Computed values

When CuGaBr4 in P2/m is calculated with MACE-MPA-0+D3(BJ) (machine-learned potential), the conventional cell volume is 151.9 Å³, the number of formula units Z is 1 and the volume per atom is 25.31 Å³.

We ran PET-MAD-S 1.6+D3(BJ) (machine-learned potential) on 1T-SnSSe and found that its unit cell volume is 73.16 Å³ and its number of atoms in the cell is 3.

When CrPtYO₅ in P2₁/c is calculated with r2SCAN+U, the unit cell volume (32 atoms) is 353.6 Å³.

We ran DFT-PBEsol on Mg₂SnCdO₄ in Pmm2 and found that its volume of the unit cell is 133.2 Å³ and its number of atoms in the cell is 8.

We ran DFT-r2SCAN on PdSr in Pm-3m and found that its conventional cell volume is 50.82 Å³ and its number of atoms in the cell is 2.

We ran SevenNet-l3i5 (machine-learned potential) on AlNbO₄ (aluminum niobate) in P2/c and found that its conventional cell volume (Z = 2) is 125.0 Å³.

When BiScO₂Se in Cmcm is calculated with DFT-PBEsol, the cell volume (20 atoms) is 332.5 Å³.

We ran r2SCAN+SOC on Ga₂In₃As₂Sb₃ in R3m and found that its unit cell volume (hexagonal axes) is 899.2 Å³ and its number of formula units Z is 3.

We ran r2SCAN+D3(BJ) on Sb2S3 in R-3m and found that its unit cell volume (hexagonal axes, 15 atoms) is 361.7 Å³.

We ran PET-MAD-S 1.6 (machine-learned potential) on WCrAgScO₈ in I-4m2 and found that its conventional cell volume (24 atoms) is 315.2 Å³.

When AgIn5Se8 in F-43m is calculated with PET-OMAD-S (machine-learned potential), the unit cell volume (56 atoms) is 1458 Å³.

We ran DFT-PBE on Bi₃AgTe₂S₃ in P3m1 and found that its volume of the unit cell is 258.5 Å³ and its number of formula units Z is 1.

When ordered CdSe₀.₇₅S₀.₂₅ in I-42m is calculated with DFT-r2SCAN, the volume of the unit cell is 447.0 Å³ and the number of atoms in the cell is 16.

We ran PBE+U on VCs₂OF₅ in Cmcm and found that its cell volume V (Z = 4) is 779.0 Å³ and its volume per atom is 21.64 Å³.

When RuIrSn8 in C222 is calculated with DFT-r2SCAN, the volume of the unit cell (Z = 2) is 465.2 Å³.

We ran DFT-r2SCAN on MoAg₂K₈S₈ in Cc and found that its unit-cell volume (76 atoms) is 2530 Å³.

We ran r2SCAN-L on delta-WN in P-6m2 and found that its cell volume V is 20.70 Å³ and its number of formula units Z is 1.

When Pt₅Ta in C2/m is calculated with r2SCAN+rVV10, the volume of the conventional unit cell is 184.2 Å³ and the number of atoms in the cell is 12.

When Bi₂RhMg₆ in P-62m is calculated with DFT-PBEsol, the cell volume V is 201.8 Å³ and the number of atoms in the cell is 9.

When ordered Ge₀.₁₂₅Si₀.₈₇₅C in R3m is calculated with GFN1-xTB (tight binding), the conventional cell volume (hexagonal axes) is 547.1 Å³, the number of atoms in the cell is 48 and the volume per atom is 11.40 Å³.

When SnTa₄C₂P in P-6m2 is calculated with MS-B86bl, the cell volume is 116.0 Å³, the number of formula units Z is 1 and the volume per atom is 14.50 Å³.

We ran DFT-r2SCAN on ordered Hf₀.₅Ti₀.₅N in I4₁/amd and found that its unit cell volume is 170.4 Å³ and its number of atoms in the cell is 16.

We ran DFT-r2SCAN on ErTb₃Li₄S₈ in R-3m and found that its volume of the unit cell (hexagonal axes) is 980.6 Å³ and its number of formula units Z is 3.

We ran DFT-r2SCAN on ordered K₁.₇₅Li₀.₂₅Pb₂O₃ in R3 and found that its cell volume (hexagonal axes) is 1737 Å³, its number of atoms in the cell is 84 and its volume per atom is 20.68 Å³.